Simulation summary

r2SCAN+U run on Cs5Co2F12 (P2/m) finished: unit cell volume = 384.6 Å³, number of atoms in the cell = 19
DFT (PBEsol) run on Na2Mg2CTe (Pmm2) finished: cell volume V (Z = 1) = 144.0 Å³
DFT (r2SCAN) run on Pd6AuSb (P4/mmm, tetragonal) finished: unit cell volume (Z = 1) = 126.6 Å³, volume per atom = 15.83 Å³
r2SCAN+rVV10 run on delafossite RhPdO2 finished: unit-cell volume (hexagonal axes) = 142.8 Å³, number of formula units Z = 3
PET-MAD-S 1.6 (machine-learned potential) run on TlKIn2O2 (Cm, monoclinic) finished: volume of the conventional unit cell = 267.2 Å³, number of atoms in the cell = 12, volume per atom = 22.27 Å³
DFT (r2SCAN) run on Mg2CdZn2Te5 (I-4m2, tetragonal) finished: conventional cell volume = 638.5 Å³, number of formula units Z = 2
r2SCAN+rVV10 run on NaMg2In2Cl7 (C2/m) finished: unit cell volume = 613.4 Å³, number of formula units Z = 2
WC run on NaBiSTe (R3m, rhombohedral) finished: unit cell volume (hexagonal axes, 12 atoms) = 333.7 Å³